crystal, space group, theory, result
magnesium mercury telluride MgHg2Te3, "Cmc21, no. 36", r²SCAN+rVV10, mean on site force constant (Mg) 79 N/m; mean on site force constant (Hg) 62 N/m; mean on site force constant (Te) 100 N/m
ThRb2Si3O9, "P63/m, no. 176", r2SCAN, mean on site force constant (Rb) 27 N/m; mean on site force constant (Th) 345 N/m; mean on site force constant (Si) 748 N/m; mean on site force constant (O) 305 N/m
CsScGeS3, P21/m, r²SCAN+rVV10, mean on site force constant (Cs) 34 N/m; mean on site force constant (Sc) 137 N/m; mean on site force constant (Ge) 122 N/m; mean on site force constant (S) 107 N/m